Calculated properties

Ag2 Ca1 Sn2 (Fmmm); HSE06 hybrid DFT; volume of the unit cell 494.9 Å³; number of atoms in the cell 20